PtCu$_2$Au$_6$ [C2/m, monoclinic] by DFT-r2SCAN → absorptive part of the interband relative permittivity at 0.5 eV 47, absorptive part of the interband relative permittivity at 0.75 eV 29, absorptive part of the interband relative permittivity at 1 eV 15, absorptive part of the interband relative permittivity at 1.25 eV 12, absorptive part of the interband relative permittivity at 1.5 eV 12, absorptive part of the interband relative permittivity at 2 eV 12
ScZrCu2Sn2 [P3m1] by DFT-r2SCAN → absorptive part of the interband relative permittivity at 3 eV 16, absorptive part of the interband relative permittivity at 5 eV 12
Nb$_3$WMo$_4$ [P4/mmm, tetragonal] by DFT-r2SCAN → absorptive part of the interband relative permittivity at 3 eV 21, absorptive part of the interband relative permittivity at 5 eV 21
SmPdHg [P$\bar{6}$2m, hexagonal] by DFT-r2SCAN → absorptive part of the interband relative permittivity at 3 eV 13, absorptive part of the interband relative permittivity at 5 eV 5.7
ScMg$_2$Zr [P4mm, tetragonal] by DFT-r2SCAN → absorptive part of the interband relative permittivity at 0.5 eV 48, absorptive part of the interband relative permittivity at 0.75 eV 48, absorptive part of the interband relative permittivity at 1 eV 41, absorptive part of the interband relative permittivity at 1.25 eV 46, absorptive part of the interband relative permittivity at 1.5 eV 30, absorptive part of the interband relative permittivity at 2 eV 25
Y$_8$Ge$_3$PSe$_4$ [R$\bar{3}$m, rhombohedral] by DFT-r2SCAN → absorptive part of the interband relative permittivity at 0.5 eV 1.2, absorptive part of the interband relative permittivity at 0.75 eV 3.1, absorptive part of the interband relative permittivity at 1 eV 4.1, absorptive part of the interband relative permittivity at 1.25 eV 7.6, absorptive part of the interband relative permittivity at 1.5 eV 11, absorptive part of the interband relative permittivity at 2 eV 9.8
Cu$_3$Ag [C2/m, monoclinic] by DFT-r2SCAN → absorptive part of the interband relative permittivity at 0.5 eV 20, absorptive part of the interband relative permittivity at 0.75 eV 5.0, absorptive part of the interband relative permittivity at 1 eV 1.9, absorptive part of the interband relative permittivity at 1.25 eV 0.88, absorptive part of the interband relative permittivity at 1.5 eV 0.51, absorptive part of the interband relative permittivity at 2 eV 5.8
Hf$_3$Pt$_3$Zn$_2$ [P6$_3$/mcm, hexagonal] by DFT-r2SCAN → absorptive part of the interband relative permittivity at 0.5 eV 52, absorptive part of the interband relative permittivity at 0.75 eV 35, absorptive part of the interband relative permittivity at 1 eV 37, absorptive part of the interband relative permittivity at 1.25 eV 34, absorptive part of the interband relative permittivity at 1.5 eV 27, absorptive part of the interband relative permittivity at 2 eV 22
Fe$_4$NiPt$_5$ [P4/mmm, tetragonal] by DFT-r2SCAN → absorptive part of the interband relative permittivity at 3 eV 15, absorptive part of the interband relative permittivity at 5 eV 6.4
Sr$_6$Rh$_2$Au [P$\bar{3}$1m, trigonal] by DFT-r2SCAN → absorptive part of the interband relative permittivity at 3 eV 5.0, absorptive part of the interband relative permittivity at 5 eV 2.3
Ca$_2$LaMgN [P4/mmm, tetragonal] by r2SCAN+rVV10 → absorptive part of the interband relative permittivity at 0.5 eV 35, absorptive part of the interband relative permittivity at 0.75 eV 28, absorptive part of the interband relative permittivity at 1 eV 18, absorptive part of the interband relative permittivity at 1.25 eV 9.4, absorptive part of the interband relative permittivity at 1.5 eV 6.5, absorptive part of the interband relative permittivity at 2 eV 9.9
A15 Nb$_3$Rh by DFT-r2SCAN → absorptive part of the interband relative permittivity at 3 eV 17, absorptive part of the interband relative permittivity at 5 eV 13